DFT results

Crystal  Symmetry  Theory  Result
CsZnCrCl6  P312  r2SCAN+U+rVV10  mean Bader basin volume V_Bader of Cs 38.4 Å³; mean Bader basin volume V_Bader of Zn 10.2 Å³; mean Bader basin volume V_Bader of Cr 9.1 Å³; mean Bader basin volume V_Bader of Cl 29.4 Å³
Sc8P3Te4S  R-3m  r2SCAN  mean Bader basin volume V_Bader of Sc 11.5 Å³; mean Bader basin volume V_Bader of P 28.7 Å³; mean Bader basin volume V_Bader of Te 35.9 Å³; mean Bader basin volume V_Bader of S 26.7 Å³
AlCo₃Hf₂  P6₃/mmc  r2SCAN  mean Bader basin volume V_Bader of Hf 13.7 Å³; mean Bader basin volume V_Bader of Co 16.2 Å³; mean Bader basin volume V_Bader of Al 7.2 Å³
GaMo₃Ti₄  Pmmm  r2SCAN  mean Bader basin volume V_Bader of Ti 10.6 Å³; mean Bader basin volume V_Bader of Mo 21.2 Å³; mean Bader basin volume V_Bader of Ga 19.7 Å³
ClO₄PbTc  Pmn2₁  r2SCAN  mean Bader basin volume V_Bader of Pb 22.1 Å³; mean Bader basin volume V_Bader of Tc 10.4 Å³; mean Bader basin volume V_Bader of O 15.0 Å³; mean Bader basin volume V_Bader of Cl 28.6 Å³
Ba4PtTi2O10  Cmce  r2SCAN  mean Bader basin volume V_Bader of Ba 23.0 Å³; mean Bader basin volume V_Bader of Pt 12.1 Å³; mean Bader basin volume V_Bader of Ti 6.9 Å³; mean Bader basin volume V_Bader of O 13.6 Å³
Cu₄Ga₃SnY₂  P4̄m2  r2SCAN  mean Bader basin volume V_Bader of Y 16.3 Å³; mean Bader basin volume V_Bader of Cu 16.7 Å³; mean Bader basin volume V_Bader of Ga 18.1 Å³; mean Bader basin volume V_Bader of Sn 22.6 Å³
Ir₄Pr₅Sn₁₀  P4/mbm  r2SCAN  mean Bader basin volume V_Bader of Pr 22.0 Å³; mean Bader basin volume V_Bader of Ir 25.7 Å³; mean Bader basin volume V_Bader of Sn 25.3 Å³
Ba2AgRhO6  I4/m  r2SCAN  mean Bader basin volume V_Bader of Ag 13.9 Å³; mean Bader basin volume V_Bader of Ba 22.0 Å³; mean Bader basin volume V_Bader of Rh 9.7 Å³; mean Bader basin volume V_Bader of O 12.4 Å³
AsSc₄SnTe₂  P2/m  r2SCAN  mean Bader basin volume V_Bader of Sc 12.2 Å³; mean Bader basin volume V_Bader of Sn 37.0 Å³; mean Bader basin volume V_Bader of As 32.7 Å³; mean Bader basin volume V_Bader of Te 38.1 Å³
IrO₆Ru₂  P321  r2SCAN  mean Bader basin volume V_Bader of Ru 10.7 Å³; mean Bader basin volume V_Bader of Ir 11.9 Å³; mean Bader basin volume V_Bader of O 10.1 Å³
ZrNb2B6  P6/mmm  r2SCAN  mean Bader basin volume V_Bader of Zr 11.1 Å³; mean Bader basin volume V_Bader of Nb 11.8 Å³; mean Bader basin volume V_Bader of B 8.5 Å³
CuPt₉Rh₂  P4/mmm  r2SCAN  mean Bader basin volume V_Bader of Rh 13.3 Å³; mean Bader basin volume V_Bader of Pt 15.6 Å³; mean Bader basin volume V_Bader of Cu 9.9 Å³
Co₆La₁₂Sn  Im3̄  r2SCAN  mean Bader basin volume V_Bader of La 28.2 Å³; mean Bader basin volume V_Bader of Co 22.6 Å³; mean Bader basin volume V_Bader of Sn 48.3 Å³
YAuPb  F-43m  r2SCAN  mean Bader basin volume V_Bader of Y 16.9 Å³; mean Bader basin volume V_Bader of Au 29.6 Å³; mean Bader basin volume V_Bader of Pb 32.0 Å³
Rh₅RuY₆  Cmmm  r2SCAN  mean Bader basin volume V_Bader of Y 14.5 Å³; mean Bader basin volume V_Bader of Ru 25.4 Å³; mean Bader basin volume V_Bader of Rh 25.2 Å³
H₆MnRbZn  P6̄m2  r2SCAN  mean Bader basin volume V_Bader of Rb 27.0 Å³; mean Bader basin volume V_Bader of Mn 12.3 Å³; mean Bader basin volume V_Bader of Zn 13.8 Å³; mean Bader basin volume V_Bader of H 8.4 Å³
AlCl₆Cs₂Rb  Fm3̄m  r2SCAN+rVV10  mean Bader basin volume V_Bader of Cs 40.4 Å³; mean Bader basin volume V_Bader of Rb 24.9 Å³; mean Bader basin volume V_Bader of Al 4.1 Å³; mean Bader basin volume V_Bader of Cl 33.1 Å³
I₂Na₄O  I4/mmm  r2SCAN  mean Bader basin volume V_Bader of Na 9.7 Å³; mean Bader basin volume V_Bader of O 22.3 Å³; mean Bader basin volume V_Bader of I 55.2 Å³
Ag₂As₂Ba  I4/mmm  r2SCAN  mean Bader basin volume V_Bader of Ba 26.1 Å³; mean Bader basin volume V_Bader of Ag 20.8 Å³; mean Bader basin volume V_Bader of As 25.0 Å³
ScCl  R-3m  r2SCAN+rVV10  mean Bader basin volume V_Bader of Sc 18.8 Å³; mean Bader basin volume V_Bader of Cl 27.0 Å³
CaY3Mg2  P4/mmm  r2SCAN  mean Bader basin volume V_Bader of Ca 20.4 Å³; mean Bader basin volume V_Bader of Y 33.3 Å³; mean Bader basin volume V_Bader of Mg 33.1 Å³
Cr₃O₉Sc  Cc  r2SCAN+U  mean Bader basin volume V_Bader of Sc 8.5 Å³; mean Bader basin volume V_Bader of Cr 8.0 Å³; mean Bader basin volume V_Bader of O 17.9 Å³
Cl₃IrTe₆  R3̄c  r2SCAN+rVV10  mean Bader basin volume V_Bader of Ir 19.8 Å³; mean Bader basin volume V_Bader of Te 29.8 Å³; mean Bader basin volume V_Bader of Cl 30.9 Å³
CuSiSr₂  Amm2  r2SCAN  mean Bader basin volume V_Bader of Sr 23.1 Å³; mean Bader basin volume V_Bader of Cu 30.1 Å³; mean Bader basin volume V_Bader of Si 36.5 Å³
Sc4PdPt2Ag  R-3m  r2SCAN  mean Bader basin volume V_Bader of Sc 10.7 Å³; mean Bader basin volume V_Bader of Pd 23.3 Å³; mean Bader basin volume V_Bader of Pt 28.4 Å³; mean Bader basin volume V_Bader of Ag 22.6 Å³
Cl₆CsNpV  P312  r2SCAN+U  mean Bader basin volume V_Bader of Cs 39.5 Å³; mean Bader basin volume V_Bader of Np 21.3 Å³; mean Bader basin volume V_Bader of V 11.7 Å³; mean Bader basin volume V_Bader of Cl 33.8 Å³
C2O2Cl2  Pbca  r2SCAN+rVV10  mean Bader basin volume V_Bader of C 5.8 Å³; mean Bader basin volume V_Bader of O 18.3 Å³; mean Bader basin volume V_Bader of Cl 27.8 Å³
LaYPt4In2  P-6m2  r2SCAN  mean Bader basin volume V_Bader of La 20.6 Å³; mean Bader basin volume V_Bader of Y 14.6 Å³; mean Bader basin volume V_Bader of Pt 24.1 Å³; mean Bader basin volume V_Bader of In 18.6 Å³
CuMg₃Y₂  P6₃/mmc  r2SCAN  mean Bader basin volume V_Bader of Y 22.0 Å³; mean Bader basin volume V_Bader of Mg 13.7 Å³; mean Bader basin volume V_Bader of Cu 41.7 Å³
Al₂Pd₆Sr₃  Im3̄m  r2SCAN  mean Bader basin volume V_Bader of Sr 19.9 Å³; mean Bader basin volume V_Bader of Pd 23.6 Å³; mean Bader basin volume V_Bader of Al 12.7 Å³
Ca₃Zn  Pnma  r2SCAN  mean Bader basin volume V_Bader of Ca 22.6 Å³; mean Bader basin volume V_Bader of Zn 69.9 Å³